Computed values

Task: estimate the diffusion Monte Carlo on cohesion (with LDA's fixed nodes, against r2SCAN+rVV10) result for orthorhombic SiOS [I212121].
Answer: correction by diffusion Monte Carlo to the cohesive energy -0.12 eV per atom

Task: estimate the diffusion Monte Carlo on cohesion (with LDA's fixed nodes, against r2SCAN+rVV10) result for Sr2TeF2 [I4/mmm].
Answer: correction by diffusion Monte Carlo to the cohesive energy -0.12 eV per atom

Q: What does diffusion Monte Carlo on cohesion (with LDA's fixed nodes, against r2SCAN) give for MgC2 [P42/mnm]?
A: The correction by diffusion Monte Carlo to the cohesive energy is -0.04 eV per atom.